DFT results

Formula & Symmetry & System & Theory & Result \\
\hline
SnGe$_4$ & R3m & external pressure of 6 GPa & LDA & volume 22 Å³/atom \\
Hf3ZrC4 & Pm-3m & - & r2SCAN & permittivity at 633 nm (ε1) 3.1; permittivity at 633 nm (ε2) 15 \\